Calculated properties

tetragonal Cu3ReHf4 (I4_1/amd) was studied in GGA-PBE, where its ρ equals 13.10 g cm⁻³, its energy above the lowest-energy combination of other phases equals 16 meV atom⁻¹, its E_coh per atom equals 5.71 eV/atom and its DOS at the Fermi level equals 0.81 per eV per atom.
monoclinic Fe2BiKO5 (C2/c) was studied in r²SCAN+U, where its ρ equals 5.40 g cm⁻³ and its energy above the lowest-energy combination of other phases equals 17 meV atom⁻¹.
tetragonal Be2Fe2Si (I4/mmm) (ISPIN = 1) was studied in r²SCAN, where its ρ equals 5.69 g cm⁻³, its E_coh per atom equals 4.38 eV/atom and its DOS at the Fermi level equals 1.09 per eV per atom.
Ba2PbIrO6 (C2/m) was studied in r²SCAN, where its ρ equals 8.03 g cm⁻³, its energy above the lowest-energy combination of other phases equals 32 meV atom⁻¹ and its E_coh per atom equals 4.98 eV/atom.
orthorhombic AuAgCl2 (Pccm) was studied in vdW-DF-cx, where its ρ equals 6.44 g cm⁻³.
Within r²SCAN, rhombohedral BaZnC2O6 (R-3) is found to have a ρ of 4.32 g cm⁻³, an energy above the lowest-energy combination of other phases of 25 meV atom⁻¹ and an E_coh per atom of 5.56 eV/atom.
Cs2K8U5O20 (C2/m) was studied in r²SCAN+rVV10, where its ρ equals 5.50 g cm⁻³, its energy above the lowest-energy combination of other phases equals 8 meV atom⁻¹ and its E_coh per atom equals 5.61 eV/atom.
Within r²SCAN, monoclinic ZnNH (Cc) is found to have a ρ of 4.27 g cm⁻³ and an energy above the lowest-energy combination of other phases of 44 meV atom⁻¹.
Within r²SCAN, hexagonal TcScSi (P-62m) is found to have a ρ of 5.99 g cm⁻³, an E_coh per atom of 5.75 eV/atom and a DOS at the Fermi level of 0.799 per eV per atom.
Within r²SCAN, triclinic Ti4Rb2O9 (P-1) (ISPIN = 1) is found to have a ρ of 3.28 g cm⁻³ and an E_coh per atom of 6.06 eV/atom.
Within r²SCAN+rVV10, orthorhombic TiCoKO4 (Pma2) is found to have a ρ of 3.90 g cm⁻³, an energy above the lowest-energy combination of other phases of 18 meV atom⁻¹ and an E_coh per atom of 5.56 eV/atom.
Within r²SCAN, Mn4Rh (I4/m) is found to have a ρ of 7.60 g cm⁻³, an energy above the lowest-energy combination of other phases of 24 meV atom⁻¹, an E_coh per atom of 3.91 eV/atom and a DOS at the Fermi level of 0.64 per eV per atom.
monoclinic Na2TeO3 (Cm) was studied in r²SCAN, where its ρ equals 4.13 g cm⁻³, its energy above the lowest-energy combination of other phases equals 56 meV atom⁻¹ and its E_coh per atom equals 3.73 eV/atom.
Sc2NbCrC3 (Cmcm) was studied in r²SCAN+rVV10, where its ρ equals 5.11 g cm⁻³, its energy above the lowest-energy combination of other phases equals 61 meV atom⁻¹, its E_coh per atom equals 6.58 eV/atom and its DOS at the Fermi level equals 0.34 per eV per atom.
Pd6SiAs2 (P-62m) was studied in r²SCAN, where its ρ equals 10.02 g cm⁻³, its energy above the lowest-energy combination of other phases equals -13 meV atom⁻¹, its E_coh per atom equals 4.40 eV/atom and its DOS at the Fermi level equals 0.46 per eV per atom.
Within r²SCAN, tetragonal TaMnCsS4 (I-4) is found to have a ρ of 3.79 g cm⁻³ and an E_coh per atom of 4.64 eV/atom.
AlHfTe (P4/nmm) was studied in r²SCAN+rVV10, where its ρ equals 8.51 g cm⁻³, its energy above the lowest-energy combination of other phases equals 190 meV atom⁻¹, its E_coh per atom equals 4.88 eV/atom and its DOS at the Fermi level equals 0.46 per eV per atom.
LiCa3Ag2As3 (Amm2) was studied in GGA-PBE, where its ρ equals 4.89 g cm⁻³, its energy above the lowest-energy combination of other phases equals -10 meV atom⁻¹ and its E_coh per atom equals 3.26 eV/atom.
monoclinic LuCs3Cl6 (P2_1/c) was studied in r²SCAN+rVV10, where its ρ equals 3.59 g cm⁻³, its energy above the lowest-energy combination of other phases equals 34 meV atom⁻¹ and its E_coh per atom equals 3.99 eV/atom.
La2Cu (P63/mmc) was studied in GGA-PBEsol, where its ρ equals 6.38 g cm⁻³ and its DOS at the Fermi level equals 1.69 per eV per atom.
tetragonal BaRaI2F2 (P4mm) was studied in r²SCAN, where its ρ equals 5.97 g cm⁻³, its energy above the lowest-energy combination of other phases equals 3 meV atom⁻¹ and its E_coh per atom equals 4.46 eV/atom.
As measured, BaZrCl6 (phase not stated) has a density of 3.15 g/cm³ (298 K). Within r²SCAN+rVV10, BaZrCl6 (R-3) is found to have a ρ of 3.09 g cm⁻³, an energy above the lowest-energy combination of other phases of 41 meV atom⁻¹ and an E_coh per atom of 4.47 eV/atom.
rhombohedral PdPbF6 (R-3) was studied in r²SCAN, where its ρ equals 5.98 g cm⁻³ and its E_coh per atom equals 3.36 eV/atom.
orthorhombic Sb2SiO5 (Cmc2_1) was studied in r²SCAN+D4, where its ρ equals 5.42 g cm⁻³ and its energy above the lowest-energy combination of other phases equals 49 meV atom⁻¹.